First-principles data

| Formula | Space group | Theory | Result |
|---|---|---|---|
| AgIrMg2 | Fm-3m | r2SCAN meta-GGA | unit cell volume (16 atoms) 256.3 Å³; volume per atom 16.02 Å³ |
| TiTaC2 | P-6m2 | DFT (PBEsol) | unit cell volume 49.42 Å³; number of formula units Z 1 |